{"formula": "Nb2Sn3S10", "sg": "C2/m", "case": "+1.5% shear strain between [010] and [100]", "xc": "r2SCAN+D3(BJ)", "remark": "doubtful", "directional harmonic mean hole mass ⟨1/mh*⟩⁻¹ [mₑ]": 0.893}
{"formula": "(111)-oriented Zn₃Cs₄F₁₀ surface", "sg": "#64", "case": "CsF₂ termination above CsF, from the bulk band edges", "xc": "HSE", "valence band maximum below the vacuum level [eV]": 7.5}
{"formula": "SnZn₂Cs₂Te₄", "sg": "#12", "xc": "GGA-PBEsol", "directional harmonic mean hole mass ⟨1/mh*⟩⁻¹ [mₑ]": 0.733, "Voigt–Reuss–Hill shear modulus [GPa]": 13.64, "E_VRH [GPa]": 34.17, "ν (Hill average)": 0.252, "vL (polycrystal) [km s⁻¹]": 2.745}
{"formula": "chromium silicon telluride", "sg": "#148", "case": "+0.8% axial strain in the [11̄00] direction", "xc": "r2SCAN+D3(BJ)", "lowest optical-branch frequency at the BZ center (negative for an imaginary mode) [1/cm]": 80.43}